DFT results

Ti2FeRh2CuAl2 (P-4m2) by r2SCAN meta-GGA → max. atomic-sphere spin moment m_s 1.78 Bohr magnetons
Co2PdTa4Se12 (C2/m) by r²SCAN+rVV10 → ⟨V_Bader⟩(Co) 11.2 Å3, ⟨V_Bader⟩(Pd) 18.6 Å3, ⟨V_Bader⟩(Ta) 13.0 Å3, ⟨V_Bader⟩(Se) 26.1 Å3
Rb2PmHoS4 (P2/m) by r²SCAN+rVV10 → energy offset between the first and second valence bands 0.00 eV
Al2RuCu (Fm-3m) by PET-OMat-S (machine-learned potential) → G_Hill 47.98 GPa, Hill Young's modulus E_H 130.8 GPa, elastic constant C11 177.8 GPa, elastic constant C12 149.1 GPa, elastic constant C44 101.1 GPa, Poisson's ratio ν_H in the Hill approximation 0.363
GaAl3N4 (P-43m) by r2SCAN meta-GGA (remark: signs depend on the cell's orientation) → piezoelectric matrix element e14 (stress-charge form) 0.46 C/m²
ZnSnF6 (R-3), Li incorporated on the Zn sublattice (LiZn) by r²SCAN with HSE06 band edges (remark: further charges may be stable) → free-to-bound emission linewidth at 300 K (electron capture in charge state 0) 0.85 eV
PtGaF6 (P-1) by r2SCAN meta-GGA → magnetization M 0.0 μB per atom
Fe10AlB3 (Fm-3m) by r2SCAN meta-GGA → magnetization M 1.7 μB per atom
Ba3Al2Ge4 (P31m) by r2SCAN meta-GGA → magnetization M 0.0 μB per atom
MgSnP2 (I-42d) by r²SCAN, from the elastic constants → longitudinal sound velocity v_l (polycrystalline average) 5.48 km/s, transverse elastic wave velocity v_t of the polycrystalline material 2.94 km/s, elastic Debye temperature 331 K
tetragonal BaTe2 (100)/hexagonal MoTe2 (0001) junction by r²SCAN+rVV10 with HSE06 band edges → ΔE_v (film relative to the substrate) 0.751 eV, ΔE_c (film relative to the substrate) 0.622 eV
(112)-oriented Li2TiN2 surface (I41/acd) by r2SCAN meta-GGA → surface ionization potential (IP) 3.5 eV
MnW3V8 (P-4m2) by SevenNet-0 (machine-learned potential) → G_Hill 30.21 GPa, Hill Young's modulus E_H 86.55 GPa, ω_max(Γ) of the simulation cell 246.1 1/cm, mixing energy relative to WV2 and MnV2 in the Fd-3m structure 8.447 meV atom⁻¹, Poisson's ratio ν_H in the Hill approximation 0.433, longitudinal acoustic velocity (polycrystalline average) 5.038 km/s
Ag4AuAl (Cmmm) by r2SCAN meta-GGA → C_abs/V of a small sphere in water (400–700 nm) 28 μm²/μm³, C_abs/V of a small sphere in water (700–1350 nm) 1.4 μm²/μm³
Ra2Cu(PO4)2 (C2/m) by r2SCAN meta-GGA → magnetization M 0.0 μB per atom
ScPd6Cu (P4/mmm) by r2SCAN meta-GGA → Drude plasma frequency 4.50 eV, square root of the mean-square Fermi velocity 3.69 ×10⁵ m/s, electrical resistivity times electron MFP 10.9 ×10⁻¹⁶ Ω m², ω_p,min 4.10 eV, Drude plasma energy (maximum over directions) 4.69 eV, ρλ along the most favorable axis 10.4 ×10⁻¹⁶ Ω m²
D023 ZrAl3 (I4/mmm), (114) surface, ending in ZrAl3 over ZrAl3 by r2SCAN meta-GGA → Zr surface-atom displacement along the outward normal, referenced to the slab center -0.06 angstrom
Ir7Al (Fm-3m) by HSE06 hybrid DFT (remark: doubtful: it includes the strain energy of another functional's geometry) → E_form -0.3 eV per atom
Ba3SrMg2Si4O14 (Cm) by vdW-DF-C09 (remark: doubtful: it includes the strain energy of another functional's geometry) → E_form -3.2 eV per atom
Sb in place of Si at the interface of C54-TiSi2(311) on Si(111), 1.3×10¹⁴ per cm² by r2SCAN meta-GGA (remark: the contact is strongly strained; the reference site may not be converged; an idealized interface; this method failed its lab check) → segregation energy relative to bulk silicon -0.86 eV, impurity segregation energy at the interface with respect to bulk TiSi2 (C54) -0.51 eV, ΔE(Si → C54-TiSi2) for the dopant, bulk to bulk -0.35 eV
ZrSnS3 (Pnma), 300 K by r²SCAN+rVV10 → frequency ω at which the normalized cumulative κ_L reaches 50% 44 1/cm, frequency ω at which the normalized cumulative κ_L reaches 90% 135 1/cm
Y5Bi2O6F9 (Cmc21) by r2SCAN meta-GGA → calculated band-gap energy 3.8 eV
Zr3Ir on amorphous SiO2 by r²SCAN with HSE06 band edges (remark: a learned potential made the glass; doubtful) → hole injection barrier 5.686 eV
CaZnPH (R-3m) by HSE06 hybrid DFT → lowest zone-centre optic mode frequency (negative when imaginary) 93.69 1/cm